Calculated properties

tetragonal Cu8 Ru1 (I4/mmm) / MACE-MPA-0 (machine-learned potential) / unit cell volume 221.6 Å³ / number of formula units Z 2
tetragonal Cu2 S4 Si1 Sr1 (P-421m) / PET-OMat-S (machine-learned potential) / unit-cell volume (16 atoms) 340.7 Å³ / volume per atom 21.29 Å³
monoclinic Ba1 Ga4 O7 (Pm) / r2SCAN / conventional cell volume 311.0 Å³ / number of atoms in the cell 24
corundum-type indium sulphide / PBEsol / cell volume V (hexagonal axes, Z = 6) 656.3 Å³
rhombohedral I1 La1 Na2 O6 (R-3) / r²SCAN+rVV10 / unit-cell volume (hexagonal axes, 30 atoms) 410.4 Å³ / volume per atom 13.68 Å³
orthorhombic ordered Si0.5Sn0.5 (Pmna) / GFN1-xTB (tight binding) / cell volume 211.9 Å³ / number of atoms in the cell 8
monoclinic O48 Ru1 Ti23 (Cm) / r²SCAN+U / volume of the conventional unit cell 1727 Å³ / number of formula units Z 2
tetragonal Cd1 Pb1 S1 Se1 (I-4m2) / SevenNet-l3i5 (machine-learned potential) / volume of the unit cell (16 atoms) 407.5 Å³
Ga6AlN2As5 (Cm) / PET-OMAD-S (machine-learned potential) / unit cell volume (28 atoms) 526.3 Å³ / volume per atom 18.80 Å³
monoclinic Ge23 Sn8 Tc1 Te32 (Cm) / r²SCAN+rVV10 / volume of the conventional unit cell 3658 Å³ / number of atoms in the cell 128
hexagonal Sn1 Zr3 (P63/mmc) / r2SCAN / cell volume V 178.6 Å³ / number of atoms in the cell 8 / volume per atom 22.32 Å³
Pt7Au (Fm-3m) / WC / unit cell volume (32 atoms) 491.5 Å³
monoclinic Ca4 Sc1 Se6 Y1 (C2/m) / PBEsol / cell volume V 565.3 Å³ / number of formula units Z 2
orthorhombic tungsten(IV) oxide (Fddd) / SOGGA11 / volume of the conventional unit cell 261.2 Å³ / number of atoms in the cell 24
tetragonal Al1 Fe2 Mo1 N1 (P4/mmm) / SevenNet-l3i5 (machine-learned potential) / volume of the unit cell (5 atoms) 57.11 Å³
monoclinic Cd1 O8 W2 Zn1 (P2) / CHGNet 0.3.0 (machine-learned potential) / volume of the unit cell 149.3 Å³ / number of formula units Z 1 / volume per atom 12.44 Å³
Sr (Im-3m) / LAK / unit-cell volume 112.7 Å³ / number of atoms in the cell 2
KBiZr2O6 (P4mm) / HSE06 / volume of the conventional unit cell 145.4 Å³ / number of atoms in the cell 10 / volume per atom 14.54 Å³
tetragonal mercuric selenide (P42/mnm) / r²SCAN+D3(BJ)-ATM / conventional cell volume 245.7 Å³ / number of formula units Z 4 / volume per atom 30.71 Å³
CsIrAuAs (P4/nmm) / r2SCAN / cell volume (8 atoms) 213.7 Å³
triclinic Cu13 Se5 Te11 Ti5 (P1) / r²SCAN+rVV10 / conventional cell volume (34 atoms) 795.9 Å³
cubic Laves phase LaNi2 / PBEsol / volume of the conventional unit cell (Z = 8) 378.4 Å³
monoclinic B4 Fe3 Os1 (Pm) / PBE / unit cell volume (Z = 1) 68.76 Å³
orthorhombic Be1 Cs2 S4 Ti1 (Fddd) / r2SCAN / conventional cell volume (64 atoms) 1933 Å³